Computed values

* Ti2VPd [#123]: DFT-r2SCAN net moment per formula unit 0.00 μB
* RbVF3 [Pm-3m]: DFT-r2SCAN magnetic moment per formula unit 0.00 μB
* LiSrPuCl6 [P-31c]: r2SCAN+U magnetic moment 5.00 μB/formula unit
* Cr3Al4 [I4/mmm]: SCAN+rVV10 (remark: other calculations of this phase find no net moment) total magnetic moment 2.02 μB per formula unit